YSbSe₄ (space group No. 31) was studied in r2SCAN+rVV10, where its conventional cell volume (Z = 2) equals 325.7 Å³.

Within r²SCAN, PbUHfO6 (space group P-31c) is found to have a volume of the conventional unit cell (Z = 2) of 285.3 Å³.

Ca3NbN3 (space group Cmcm) was studied in r²SCAN, where its unit cell volume equals 480.1 Å³ and its number of formula units Z equals 4.

Within PET-OMAD-S (machine-learned potential), YSc₄InN₆ (space group No. 12) is found to have a unit-cell volume (24 atoms) of 285.9 Å³ and a volume per atom of 11.91 Å³.

Within GGA-PBE, BaSrHfZrO₆ (space group No. 47) is found to have a unit cell volume of 146.9 Å³, a number of atoms in the cell of 10 and a volume per atom of 14.69 Å³.

HfTiN (space group P4/nmm) was studied in PET-OMat-S (machine-learned potential), where its unit cell volume equals 82.59 Å³ and its number of atoms in the cell equals 6.

Within rigid-ion Morse (force field), BaSrCu₄O₄ (space group No. 119) (remark: doubtful: it relaxed to a cell whose proportions differ from the given one's by over 8%) is found to have a unit-cell volume (20 atoms) of 298.2 Å³.

Sc₂Ni (space group No. 227) was studied in r²SCAN, where its cell volume V equals 1753 Å³, its number of formula units Z equals 32 and its volume per atom equals 18.26 Å³.

Within r²SCAN, Pt₂GaAl₂ (space group No. 164) is found to have a volume of the conventional unit cell (Z = 1) of 80.50 Å³.

Within r²SCAN, K4Ti5(CN2)10 (space group C2/m) is found to have a volume of the conventional unit cell (Z = 2) of 1006 Å³.

Al₂InSe₂S₂ (space group No. 8) was studied in DFT-LDA, where its cell volume (Z = 2) equals 275.7 Å³.

Within PET-OMAD-S (machine-learned potential), rock-salt lead(II) telluride is found to have a unit-cell volume (8 atoms) of 267.1 Å³ and a volume per atom of 33.39 Å³.

Within r2SCAN+SOC, Y₃Sc₂AlN₆ (space group No. 123) is found to have a volume of the conventional unit cell (Z = 1) of 153.5 Å³.

Li₅AgO₄ (space group No. 12) was studied in GGA-PBEsol, where its conventional cell volume equals 201.8 Å³ and its number of atoms in the cell equals 20.

Sn₆SiC (space group No. 156) was studied in optB88-vdW, where its volume of the conventional unit cell equals 238.2 Å³ and its number of atoms in the cell equals 8.

TiRu₄Zn₂Ge (space group No. 123) was studied in GGA-PBEsol, where its volume of the unit cell equals 107.3 Å³ and its number of atoms in the cell equals 8.